First-principles data

1. copper indium telluride (Pmn2_1): HISS unit cell volume 242.2 Å³, number of formula units Z 2
2. Ga(NO2)(NO3)4 (I-4): r2SCAN+rVV10 cell volume 480.8 Å³, number of formula units Z 2, volume per atom 12.02 Å³
3. YNiC (P42/mmc): DFT-r2SCAN conventional cell volume 90.60 Å³, number of atoms in the cell 6, volume per atom 15.10 Å³
4. MgHg3O4 (C2): r2SCAN+rVV10 cell volume 225.6 Å³, number of formula units Z 2
5. InAlN2 (P3m1): rSCAN cell volume V 51.59 Å³, number of formula units Z 1, volume per atom 12.90 Å³
6. wurtzite copper hydride: DFT-PBEsol unit-cell volume 31.17 Å³, number of atoms in the cell 4
7. Na2HfTe3 (C2/c): r2SCAN+rVV10 cell volume 1402 Å³, number of atoms in the cell 48, volume per atom 29.20 Å³
8. Sr3SiO (Imma): r2SCAN+D3(BJ) conventional cell volume (20 atoms) 503.4 Å³
9. KP2O5F (P1): DFT-r2SCAN cell volume 157.6 Å³, number of atoms in the cell 9
10. CoNi2Si6 (P-3m1): r2SCAN+rVV10 conventional cell volume (Z = 1) 113.8 Å³
11. rutile molybdenum dioxide (P4_2/mnm): SCAN unit-cell volume (Z = 2) 68.46 Å³
12. zinc-blende aluminum phosphide: DFT-r2SCAN cell volume V (Z = 4) 164.2 Å³, volume per atom 20.53 Å³
13. CrNi2Ga (P4/mmm): DFT (LDA) cell volume 45.36 Å³, number of atoms in the cell 4
14. MgZn4O5 (P6_3mc): MACE-MPA-0 (machine-learned potential) cell volume V 247.3 Å³, number of formula units Z 2
15. Hf2Mn3Fe (R-3m): DFT-PBEsol unit-cell volume (hexagonal axes, 18 atoms) 245.6 Å³
16. LaCrAs2 (R-3m): r2SCAN+rVV10 unit cell volume (hexagonal axes, 12 atoms) 263.2 Å³
17. LaMg2GaO5 (Cmcm): DFT-r2SCAN unit cell volume (Z = 4) 415.8 Å³, volume per atom 11.55 Å³
18. HfMoCo4 (F-43m): DFT-PBEsol volume of the unit cell (24 atoms) 293.1 Å³
19. CaPd2Zn2 (I4/mmm): PET-OMat-S (machine-learned potential) unit cell volume (20 atoms) 384.2 Å³
20. cesium hydrosulfide (P2_1/m): DFT-PBEsol unit cell volume (Z = 2) 176.8 Å³
21. Sn2Sc2Se5 (P-3m1): DFT (LDA) cell volume V (9 atoms) 218.5 Å³, volume per atom 24.27 Å³
22. Nb2PtNi (P2_1/m): DFT-PBEsol volume of the unit cell (8 atoms) 119.4 Å³, volume per atom 14.92 Å³
23. CdNi(CN)4 (Immm): DFT-r2SCAN unit-cell volume 343.6 Å³, number of formula units Z 2
24. Hf2TiO6 (P-3m1): SevenNet-l3i5 (machine-learned potential) volume of the conventional unit cell (Z = 1) 93.72 Å³, volume per atom 10.41 Å³
25. VSnO2 (R-3m): DFT-HSE06 unit-cell volume (hexagonal axes, 12 atoms) 162.8 Å³
26. ZrV2S5 (P-1): r2SCAN+rVV10 cell volume V (32 atoms) 614.7 Å³, volume per atom 19.21 Å³
27. 3R-MoSSe (R3m): GFN1-xTB (tight binding) (remark: doubtful: it relaxed to a cell whose proportions differ from the given one's by over 8%) unit cell volume (hexagonal axes, 9 atoms) 169.4 Å³
28. MgSc2TaS6 (Imma): DFT-r2SCAN unit cell volume 1719 Å³, number of formula units Z 8
29. Ti5Ir4Al (P4/mmm): DFT-PBEsol unit cell volume (Z = 1) 148.5 Å³
30. Ba3Pt4Sb4 (Immm): r2SCAN+rVV10 unit cell volume (22 atoms) 556.8 Å³
31. CaNiGeH (P4/nmm): DFT-PBEsol unit cell volume (8 atoms) 117.2 Å³
32. ZnSnP2 (P-4m2): DFT-PBEsol unit cell volume 89.10 Å³, number of atoms in the cell 4